We ran r²SCAN on monoclinic ZnAu2F8 in P21/c, #14 and found that its C46 is 0.8 GPa.

When tetragonal Zr8Co2NiPt in P422, #89 is calculated with HSE06, the enthalpy of formation is -0.29 eV per atom.

We ran PBEsol+DMFT on cubic GaFe in Pm-3m, #221 and found that its largest long-lived d-shell local moment in the paramagnetic state is 0.686 μ_B, its largest instantaneous d-electron local moment is 1.813 μ_B and its quasiparticle mass enhancement is 1.846.

When Ca3In2Ge3O12 garnet is calculated with r²SCAN, the electric field gradient V_zz at Ca is -2.38 ×10²¹ V/m², the electric field gradient asymmetry η at the calcium nucleus is 0.20, the magnitude of the Ca quadrupole coupling constant is 2.35 MHz, the highest-frequency Ca NQR line is 0.502 MHz, the electric field gradient V_zz at In is 1.96 ×10²¹ V/m² and the electric field gradient asymmetry η at the indium nucleus is 0.00.

When triclinic BaAg2SiSe3S in P1, #1 is calculated with r²SCAN (remark: signs depend on the cell's orientation), the frequency-doubling coefficient d33 is 1.05 pm/V, the frequency-doubling coefficient d16 is -0.99 pm/V, the frequency-doubling coefficient d32 is 0.74 pm/V and the frequency-doubling coefficient d14 is -0.03 pm/V.

We ran r²SCAN+rVV10 on I-42d CuAlS2(101) on Fd-3m Si(110) and found that its interface separation energy is 1.47 J/m2, its shortest interatomic distance across the interface is 2.24 angstrom and its interface dipole Δ is -0.156 eV.

We ran Boltzmann equation in PET-MAD, on a structure that the potential relaxed and DFT didn't on SrPt3S4 in Pm-3n (temperature: 300) and found that its average κ_L at 300 K (MLIP, BTE) is 2.16 W/m-K, its MLIP-BTE lattice thermal conductivity κ_L in the best-conducting direction at 300 K is 2.16 W/m-K, its MLIP-BTE phonon thermal conductivity at 300 K, minimised over all directions is 2.16 W/m-K, its ratio of maximum to minimum directional lattice thermal conductivity at 300 K from the Boltzmann transport equation with a machine learning interatomic potential is 1.00, its average lattice thermal conductivity without isotope scattering at 300 K from the Boltzmann transport equation with a machine-learned interatomic potential is 2.20 W/m-K and its mean ratio of phonon linewidth to phonon frequency at 300 K from the Boltzmann equation with MLIP force constants is 4.45 %.

When marcasite-type FeSe2 in Pnnm, #58 is calculated with optB88-vdW, the C33 is 228 GPa, the C44 is 69.4 GPa and the C66 is 109 GPa.

When monoclinic CuCdGaS3 in Cm, #8 is calculated with r²SCAN, the W_adh with Ag(001) (DFT, r²SCAN) is 0.65 J/m2, the interfacial energy with Ag(001) (r2SCAN) is 0.80 J/m2 and the r2SCAN wetting ratio with Ag(001) is 0.32.

We ran HSE06 on orthorhombic BaCoOS(100) in Cmcm, #63 (BaCoOS-terminated, with BaCoOS beneath, from the bulk band edges) and found that its E_vac − E_CBM is 1.78 eV.

We ran PBEsol+DMFT on trigonal Ir7Mn2 in P-31m, #162 (remark: not the ground state) and found that its largest long-lived d-shell local moment in the paramagnetic state is 1.842 μ_B, its largest instantaneous d-electron local moment is 2.661 μ_B and its quasiparticle mass enhancement is 2.474.

When triclinic C20H10F4I2N4 in P-1, #2 is calculated with r²SCAN+rVV10, the average atomic basin volume of carbon from Bader analysis is 9.6 Å³, the average atomic basin volume of hydrogen from Bader analysis is 6.6 Å³, the average atomic basin volume of nitrogen from Bader analysis is 15.5 Å³, the average atomic basin volume of iodine from Bader analysis is 42.7 Å³ and the average atomic basin volume of fluorine from Bader analysis is 14.9 Å³.